Computed values

With r2SCAN, we obtain for tetragonal Rb₂PdO₂ [I4/mmm, #139] a conventional cell volume of 237.5 Å³, a number of formula units Z of 2 and a volume per atom of 23.75 Å³.
With PBE, we obtain for Ruddlesden-Popper Sr3Mo2O7 [I4/mmm] a conventional cell volume of 328.3 Å³ and a number of atoms in the cell of 24.
With r²SCAN+rVV10, we obtain for BaTlSe6I [P-6m2] a conventional cell volume (9 atoms) of 317.3 Å³.
Calculations on SiSn [P-3m1] with PET-OMAD-S (machine-learned potential) yield a conventional cell volume of 105.8 Å³ and a number of atoms in the cell of 4.
With r2SCAN, we obtain for tetragonal ScFe₄B₄ [P4₂/n, #86] a conventional cell volume (18 atoms) of 180.9 Å³.
Calculations on orthorhombic NiIrSb₃ [Pnma, #62] with PBEsol yield a conventional cell volume (Z = 4) of 401.4 Å³.
Calculations on Sc2AuGa3 [P3m1] with PBEsol yield a conventional cell volume (6 atoms) of 107.0 Å³.
Calculations on W4MnSi2 [Immm] with r2SCAN yield a conventional cell volume (Z = 2) of 211.8 Å³ and a volume per atom of 15.13 Å³.
Calculations on ThPoO4 [P4/mmm] with r2SCAN yield a conventional cell volume of 84.48 Å³ and a number of atoms in the cell of 6.
Calculations on Ta2V3Fe [R-3m] with MS-PBEl yield a conventional cell volume (hexagonal axes, Z = 3) of 257.6 Å³.
Calculations on cubic CaVO₃ with PBE yield a conventional cell volume of 55.04 Å³, a number of atoms in the cell of 5 and a volume per atom of 11.01 Å³.
Calculations on monoclinic K₂SiO₃ (potassium metasilicate) [P2₁/c, #14] with LDA yield a conventional cell volume (72 atoms) of 1128 Å³ and a volume per atom of 15.66 Å³.
With GFN1-xTB (tight binding), we obtain for rhombohedral ordered AlP₀.₂₅As₀.₇₅ [R3m, #160] a conventional cell volume (hexagonal axes) of 517.5 Å³, a number of atoms in the cell of 24 and a volume per atom of 21.56 Å³.
Calculations on rhombohedral Zn₂SeTe [R3m, #160] with r2SCAN yield a conventional cell volume (hexagonal axes) of 307.5 Å³ and a number of formula units Z of 3.
With SevenNet-0 (machine-learned potential), we obtain for Bi2ScTiO6 [R3] a conventional cell volume (hexagonal axes) of 402.9 Å³ and a number of formula units Z of 3.
Calculations on C16H8F8I4S2 [P-1] with r²SCAN+rVV10 yield a conventional cell volume of 541.9 Å³, a number of atoms in the cell of 38 and a volume per atom of 14.26 Å³.
Calculations on double perovskite NaBa₂IO₆ with r²SCAN+rVV10 yield a conventional cell volume (40 atoms) of 572.0 Å³ and a volume per atom of 14.30 Å³.
With r²SCAN+D3(BJ), we obtain for orthorhombic In₂S₃ (indium sulphide) [Pnma, #62] a conventional cell volume of 507.7 Å³ and a number of atoms in the cell of 20.
Calculations on tetragonal Ta₂RhCu [P4mm, #99] with r2SCAN yield a conventional cell volume of 61.60 Å³, a number of atoms in the cell of 4 and a volume per atom of 15.40 Å³.
Calculations on Zr4InN2S [P-6m2] with r2SCAN yield a conventional cell volume (8 atoms) of 129.9 Å³ and a volume per atom of 16.24 Å³.
Calculations on Nd2HgO4 [C2/m] with r2SCAN yield a conventional cell volume of 467.9 Å³, a number of formula units Z of 4 and a volume per atom of 16.71 Å³.
With PBEsol, we obtain for InTa3N4 [Pm-3m] a conventional cell volume of 88.40 Å³ and a number of atoms in the cell of 8.
With MACE-MPA-0 (machine-learned potential), we obtain for PdPt2NiGe2 [P3m1] a conventional cell volume (Z = 1) of 91.58 Å³.
Calculations on tetragonal CdHgZn₂Se₄ [I4̄, #82] with HSE06 yield a conventional cell volume of 415.6 Å³ and a number of formula units Z of 2.
Calculations on orthorhombic Mg₂PtO₄ [Cmmm, #65] with HSE06 yield a conventional cell volume (Z = 2) of 154.4 Å³.
With PET-MAD-S 1.6 (machine-learned potential), we obtain for tetragonal Ag₂ZnAsSe₄ [I4̄, #82] a conventional cell volume of 411.2 Å³ and a number of formula units Z of 2.
Calculations on monoclinic InB₂N₃ [C2/m, #12] with PBEsol yield a conventional cell volume (Z = 4) of 279.1 Å³.
With r²SCAN+rVV10, we obtain for triclinic BaHgSn₂Br₈ [P1̄, #2] a conventional cell volume of 430.7 Å³ and a number of atoms in the cell of 12.
With PBEsol, we obtain for rhombohedral GeSiCSn [R3m, #160] a conventional cell volume (hexagonal axes) of 426.7 Å³ and a number of formula units Z of 6.
With PET-OMat-S (machine-learned potential), we obtain for tetragonal MnFeCo₃Ni₃ [P4mm, #99] a conventional cell volume (Z = 1) of 88.90 Å³ and a volume per atom of 11.11 Å³.
Calculations on Lu3ScZn2In2 [I4mm] with HSE12s yield a conventional cell volume of 365.4 Å³ and a number of atoms in the cell of 16.
Calculations on rhombohedral Mn₃PtS₈ [R3̄m, #166] with r²SCAN+rVV10 yield a conventional cell volume (hexagonal axes, 36 atoms) of 681.5 Å³.